DFT results

cubic ordered InAs0.25P0.75 in #221, uniaxially strained by +2% along [110] by OFR2 → volume 21.2 Å³ per atom